When the cadmium chromium plutonium oxide CdCrPuO6 [P-31c, trigonal] is calculated with r2SCAN+U, the local magnetic moment on Cr is 2.27 μB, the local magnetic moment on Pu is 1.63 μB and the local magnetic moment on O is -0.11 μB.